Calculated properties

AM05 gives body-centered cubic gold a volume of the conventional unit cell of 34.02 Å³ and a number of atoms in the cell of 2. rVV10 gives Ti$_2$SiGeO$_8$ (space group I$\bar{4}$m2) a unit cell volume of 251.0 Å³ and a number of formula units Z of 2. PET-OMAD-S (machine-learned potential) gives GaAsO$_4$ (gallium arsenate) (space group F$\bar{4}$3m) a volume of the unit cell (24 atoms) of 524.8 Å³. AM05 predicts that hexagonal lithium antimonide (space group P6$_3$/mmc) has a conventional cell volume of 156.8 Å³ and a number of formula units Z of 2.